{"compound": "Cr₄GeS₈", "space_group": "F4̄3m", "system": "(111)-oriented surface, Cr termination above 4 S, from the bulk band edges", "method": "r²SCAN", "E_vac − E_CBM [eV]": 4.34}